LaFeNiAs2 (space group I-4m2) | DFT (r2SCAN) | E above hull: 46 meV per atom | E_coh per atom: 4.61 eV atom⁻¹ | total density of states (TDOS) at EF: 0.55 per eV per atom | bare electronic specific heat coefficient γ: 6.45 mJ/(mol K²) | mass density: 7.36 g/cc
Ca4NiGa3 (space group Pmm2, No. 25) | DFT (r2SCAN) | E above hull: 49 meV per atom | E_coh per atom: 3.11 eV atom⁻¹ | total density of states (TDOS) at EF: 0.57 per eV per atom | bare electronic specific heat coefficient γ: 10.64 mJ/(mol K²) | mass density: 3.53 g/cc
CeRh6Ge4 (space group P-6m2, No. 187) | DFT (r2SCAN) | E above hull: 0.0 meV per atom | E_coh per atom: 5.52 eV atom⁻¹ | total density of states (TDOS) at EF: 0.57 per eV per atom | bare electronic specific heat coefficient γ: 14.9 mJ/(mol K²) | mass density: 10.15 g/cc
YAuAl2 (space group Cmcm, No. 63) | DFT (r2SCAN) | E above hull: 16 meV per atom | E_coh per atom: 4.41 eV atom⁻¹ | total density of states (TDOS) at EF: 0.26 per eV per atom | bare electronic specific heat coefficient γ: 2.44 mJ/(mol K²) | mass density: 7.31 g/cc | formation energy with SOC: -0.755 eV atom⁻¹